DFT results

At the DFT-PBEsol level, RhO2 (P42/mnm) (at 6 GPa) shows a change in volume of -2.143 %.
According to DFT-PBEsol, ε-TiH2 (I4/mmm) (at 3 GPa) has a change in volume of -1.927 %.
According to DFT-PBEsol, rutile SnO2 (P42/mnm) (at 3 GPa) has a change in volume of -1.527 %.
According to DFT-PBE, Sc2InN3 (scandium indium nitride) (P-3m1) (P = 3 GPa) has a change in volume of -1.547 %.
At the DFT-PBEsol level, LiNbO2 (P63/mmc) (at 16 GPa) shows a change in volume of -8.111 %.
According to DFT-PBEsol, anatase TiO2 (I41/amd) (at 2.5 GPa) has a change in volume of -1.360 %.
At the DFT-PBEsol level, MoP (P-6m2) (at 8 GPa) shows a change in volume of -3.143 %.
At the DFT-PBEsol level, kotulskite (PdTe) (P = 1 GPa) shows a change in volume of -0.839 %.
At the DFT-PBEsol level, rhombohedral AlF3 (P = 10 GPa) shows a change in volume of -15.85 %.